DFT results

MgLa2Te4 (I-42d) was studied in DFT-HSE06, where its calculated band gap Eg equals 1.57 eV.
SnPd6Li5 (Cmmm) was studied in DFT-r2SCAN, where its density of states at the Fermi level equals 0.22 per eV per atom.
Sb-site Se (SeSb) in RbSb2 (C2/m) (site 4i at 0.43 0 0.18) was studied in r2SCAN+rVV10 with HSE06 band edges, where its ZPL of the conduction-band-to-defect transition (initial charge state 0) equals 0.51 eV, its lattice relaxation energy for electron capture by the 0 charge state equals 0.42 eV, its mean phonon energy Eph for capture of an electron by the 0 charge state equals 9 meV, its lower bound on the Huang–Rhys factor S for electron capture in charge state 0 equals 44.1 and its configuration-coordinate crossing-point barrier for electron capture by the 0 charge state equals 0.01 eV.
Within G0W0 with the Bethe-Salpeter equation (from r2SCAN), CdCa4O5 (I4/m) is found to have a lowest direct exciton energy (G0W0+BSE) of 4.77 eV and a calculated exciton binding energy included in the optical gap of 0.33 eV.
C28H18N4O8Zn2 (P-1) was studied in r2SCAN+rVV10, where its stiffness matrix element C24 equals 3.6 GPa, its stiffness matrix element C25 equals 8.0 GPa, its stiffness matrix element C26 equals 6.5 GPa, its stiffness matrix element C34 equals 3.4 GPa, its stiffness matrix element C35 equals 12.2 GPa and its stiffness matrix element C36 equals 6.2 GPa.
Within DFT-HSE06, Mn14AgS14I (I-4) is found to have a calculated band gap Eg of 3.24 eV.
Within DFT-r2SCAN, Sn2PtSrGe (I4mm) is found to have a C_abs/V of a small sphere in water (400–700 nm) of 13 μm²/μm³ and a C_abs/V of a small sphere in water (700–1350 nm) of 5.2 μm²/μm³.
Within r2SCAN with HSE06 band edges, an As monovacancy (VAs) in chalcopyrite MgSiAs2 is found to have a zero-phonon transition energy for hole capture by the q = -1 defect of 1.01 eV, a lattice relaxation energy for hole capture by the -1 charge state of 0.27 eV, a mean phonon energy Eph for capture of a hole by the -1 charge state of 25 meV, a lower bound to the Huang-Rhys S factor for hole capture at a centre in charge state -1 of 11.1, a classical hole capture barrier (q = -1) of 0.50 eV and a vertical emission energy for radiative hole capture by the -1 state of 0.74 eV.